## orthorhombic Sb<sub>2</sub>SeS<sub>2</sub> (Pnma)
r2SCAN+rVV10 results
electron density of states mass: 0.81 m_e
effective density of conduction states at 300 K: 1.8e+19 per cm³
distance to the next conduction band: 0.00 eV
hole mass: 0.18 m_e
hole density of states mass: 0.41 m_e
effective density of valence states at 300 K: 6.5e+18 per cm³